We ran r²SCAN+rVV10 on ordered Hg0.5Cd0.5Te in Cm, #8 and found that its constant-volume specific heat capacity at 298 K is 0.172 kJ/(kg K).

When SrMgZnF6 in P-31c, #163 is calculated with r2SCAN, the constant-volume specific heat capacity at 298 K is 0.661 kJ/(kg K).

We ran r2SCAN on ordered Sc0.125Ga0.875N in Cm, #8 and found that its constant-volume specific heat capacity at 298 K is 0.439 kJ/(kg K).

We ran r2SCAN on tetragonal strontium molybdate and found that its constant-volume specific heat capacity at 298 K is 0.460 kJ/(kg K).